Calculated properties

According to PET-OMat-S (machine-learned potential), ordered Hf0.5Ti0.5Ir2Zn in I4mm, No. 107 has a volume of the conventional unit cell of 483.6 Å³ and a number of atoms in the cell of 32. At the SevenNet-0+D3(BJ) (machine-learned potential) level, LiAgAu2I8 in P-1, No. 2 shows a volume of the conventional unit cell (12 atoms) of 383.7 Å³. According to GGA-PBE, MgCdW2O8 in P2, No. 3 has a volume of the conventional unit cell of 146.6 Å³, a number of formula units Z of 1 and a volume per atom of 12.22 Å³. According to GGA-PBE, GaAlNP in P3m1, No. 156 has a volume of the conventional unit cell (Z = 1) of 61.86 Å³. At the r2SCAN meta-GGA level, La2Cu2In in P4/mbm, No. 127 shows a volume of the conventional unit cell (Z = 2) of 242.7 Å³. According to r2SCAN meta-GGA, CuAl8 in I4/mmm, No. 139 has a volume of the conventional unit cell of 276.6 Å³ and a number of atoms in the cell of 18. At the vdW-DF3-opt1 level, AgBS2 in C2/c, No. 15 shows a volume of the conventional unit cell (Z = 4) of 297.4 Å³ and a volume per atom of 18.59 Å³. At the r2SCAN meta-GGA level, La2AlP3 in Pnma shows a volume of the conventional unit cell (Z = 4) of 566.4 Å³ and a volume per atom of 23.60 Å³. According to r2SCAN meta-GGA, Cu5Si in R32, No. 155 has a volume of the conventional unit cell (hexagonal axes) of 207.2 Å³ and a number of atoms in the cell of 18. According to GGA-PBEsol, Li2GeS3 in Cc, No. 9 has a volume of the conventional unit cell of 478.8 Å³ and a number of atoms in the cell of 24. At the r2SCAN meta-GGA level, Zr2VNiGe2 in P-4m2 (remark: doubtful) shows a volume of the conventional unit cell of 99.09 Å³, a number of atoms in the cell of 6 and a volume per atom of 16.51 Å³. At the r2SCAN+rVV10 level, C14H14ClNO4 in Cc, No. 9 shows a volume of the conventional unit cell of 1340 Å³, a number of formula units Z of 4 and a volume per atom of 9.850 Å³. At the r2SCAN meta-GGA level, stephanite (Ag5SbS4) shows a volume of the conventional unit cell (40 atoms) of 850.0 Å³. At the r2SCAN meta-GGA level, TaRhZn in P4/nmm, No. 129 shows a volume of the conventional unit cell (Z = 4) of 181.4 Å³. At the r2SCAN meta-GGA level, BaMg2Pd in Cmcm shows a volume of the conventional unit cell (Z = 4) of 438.7 Å³. According to GGA-PBEsol, U2Fe3Si in P63/mmc, No. 194 has a volume of the conventional unit cell (12 atoms) of 163.2 Å³. At the r2SCAN+rVV10 level, Ti2NiSi2 in P4/mbm, No. 127 shows a volume of the conventional unit cell (10 atoms) of 136.5 Å³. At the vdW-DF3-opt2 level, InGaY4N6 in Cm, No. 8 shows a volume of the conventional unit cell of 380.0 Å³ and a number of formula units Z of 2. At the MACE-MPA-0 (machine-learned potential) level, LuNi2B2C in I4/mmm shows a volume of the conventional unit cell of 126.2 Å³ and a number of atoms in the cell of 12. According to r2SCAN meta-GGA, Mn3Ga2O8 in P-1, No. 2 has a volume of the conventional unit cell of 142.2 Å³, a number of atoms in the cell of 13 and a volume per atom of 10.94 Å³. At the r2SCAN meta-GGA level, Ca4Rh3H12 in Im-3m, No. 229 shows a volume of the conventional unit cell (Z = 2) of 382.7 Å³. According to MACE-MPA-0 (machine-learned potential), Zr8Ni in I4/mmm, No. 139 has a volume of the conventional unit cell (Z = 2) of 389.5 Å³. At the GGA-PBEsol level, Mo4Al2CN in P-3m1, No. 164 shows a volume of the conventional unit cell (Z = 1) of 103.3 Å³. At the GGA-PBE level, NbNO in I41md shows a volume of the conventional unit cell (Z = 4) of 160.8 Å³.